crystal  theory  superconducting gap without 4f moments [meV]  London penetration depth without 4f moments [nm]  coherence length without 4f moments [nm]  Sommerfeld coefficient with phonon enhancement [mJ/(K² mol of formula units)]  states of both spins at Fermi level [per eV per atom]  plasma energy [eV]
Heusler InAg2Dy  r2SCAN  0.018  47  6400  4.6  0.35  4.9